First-principles data

| Formula | Symmetry | Theory | Result |
|---|---|---|---|
| BaSr2Fe2O6 | I4/mmm | r²SCAN+U | theoretical least direct gap 2.11 eV |
| Cl1 Ra1 Se1 | Immm | DFT-HSE06 | theoretical least direct gap 2.65 eV; theoretical band gap with spin-orbit coupling 2.06 eV; theoretical least direct gap with spin-orbit coupling 2.58 eV |
| TlPbF3 | Pnma | DFT-HSE06 | theoretical least direct gap 3.84 eV |
| Ca1 P3 | C2/m | DFT-HSE06 | theoretical least direct gap 0.84 eV; theoretical band gap with spin-orbit coupling 0.66 eV |